Calculated properties

Calculations on the potassium niobium oxide K₄Nb₆O₁₇ (Pna2₁) with vdW-DF3-opt2 yield an E_f of -2.76 eV per atom.
With r2SCAN+rVV10, we obtain for the calcium lanthanum uranium phosphide Ca₃La₂UP₆ (C2/m) an electron effective mass m* of 7.90 m0.